compound	space group	functional	remark	result
BeSe	P-3m1	optB86b-vdW	-	conventional cell volume 73.74 Å³; number of formula units Z 2
MnCoFe₃Ni₃	P-4m2	PBE	not the ground state	conventional cell volume (Z = 1) 91.83 Å³
Te2SeO7	Pmn21	r²SCAN+rVV10	-	volume of the unit cell 301.4 Å³; number of atoms in the cell 20
CsMg4PAs2	P4/mmm	vdW-DF3-opt1	-	conventional cell volume 204.7 Å³; number of formula units Z 1
Si₂BC₂P	Cmc2₁	r²SCAN+rVV10	-	unit cell volume 258.0 Å³; number of formula units Z 4; volume per atom 10.75 Å³
beryllium dihydroxide	P4₂/nmc	r²SCAN+rVV10	-	volume of the unit cell (10 atoms) 65.40 Å³
Zr₃Al	Pm-3n	rVV10	-	unit cell volume 171.7 Å³; number of formula units Z 2
Tl₂Ta₃NbO₁₁	C222₁	r2SCAN	-	unit cell volume 873.8 Å³; number of atoms in the cell 68
ordered Zr₀.₂₅Ti₀.₇₅O₂	Cm	PBEsol	-	unit cell volume 301.2 Å³; number of atoms in the cell 24; volume per atom 12.55 Å³
TiCd₂	P6/mmm	optB88-vdW	-	unit-cell volume (Z = 1) 58.99 Å³
Ga₄Sn	C2/m	PET-OMat-S (machine-learned potential)	doubtful: it relaxed to a cell whose proportions differ from the given one's by over 8%	unit cell volume 219.6 Å³; number of formula units Z 2; volume per atom 21.96 Å³
Fe₂Co₂Pt₄Ni₅	Cm	r2SCAN	-	cell volume V 325.3 Å³; number of formula units Z 2; volume per atom 12.51 Å³
LuAgSi₂O₆	C2/c	HSE06	-	unit-cell volume (40 atoms) 504.0 Å³; volume per atom 12.60 Å³
Sc10Zr5Ru10Ag9Si	I4	r2SCAN	-	volume of the unit cell (Z = 2) 1223 Å³
V₅Au	P2/m	HISS+SOC	-	volume of the unit cell (6 atoms) 81.04 Å³; volume per atom 13.51 Å³
YNiSi	Pnma	r2SCAN	-	volume of the unit cell (12 atoms) 203.5 Å³
Al₄Ge₇Si₂As₃	P-4m2	PBEsol	-	unit-cell volume (16 atoms) 360.6 Å³
Rh4SbTe7	P3m1	optB86b-vdW	-	unit cell volume (Z = 1) 287.9 Å³; volume per atom 23.99 Å³
Ta₄V₄FeCo₃	P422	PBEsol	-	unit cell volume (Z = 2) 330.1 Å³
ordered Ba₀.₅Sr₀.₅Mg₂As₂	C2/m	PBEsol	-	unit-cell volume 511.2 Å³; number of atoms in the cell 20; volume per atom 25.56 Å³
Sn2GeS2Se4	C2/m	r²SCAN+D3(BJ)	-	volume of the unit cell (18 atoms) 432.4 Å³
C₈H₂₄Al₂N₂	P2₁/c	rVV10	doubtful: two programs disagree under rVV10	volume of the conventional unit cell 628.2 Å³; number of formula units Z 2
TaSi₂C₃	P3m1	rev-vdW-DF2	-	unit cell volume (Z = 1) 67.40 Å³
Cd3ZnS3Se	R3m	PBEsol	-	volume of the unit cell (hexagonal axes) 576.2 Å³; number of formula units Z 3; volume per atom 24.01 Å³
Na₂GaMoO₄	R-3m	r²SCAN+U	-	unit cell volume (hexagonal axes) 261.1 Å³; number of formula units Z 3; volume per atom 10.88 Å³
Ti₆Ga₂BC	Fm-3m	rVV10	-	unit cell volume 599.7 Å³; number of formula units Z 4; volume per atom 14.99 Å³
Pb₄SnSe₃Te₂	R3m	LC-ωPBE	-	unit cell volume (hexagonal axes) 911.0 Å³; number of atoms in the cell 30; volume per atom 30.37 Å³
HfTaSe2Te2	Cm	r²SCAN+D3(BJ)	-	cell volume (Z = 4) 627.6 Å³
USiO₅	P4/n	r2SCAN	-	conventional cell volume (Z = 2) 193.5 Å³
UCN	C2/m	r2SCAN	-	unit cell volume (12 atoms) 157.4 Å³
Cd₃Zn₂S₃Se₂	R3m	PET-OMat-S (machine-learned potential)	-	cell volume (hexagonal axes) 753.6 Å³; number of formula units Z 3
RbScF₄	Pmmn	r2SCAN	-	unit cell volume 396.2 Å³; number of formula units Z 4; volume per atom 16.51 Å³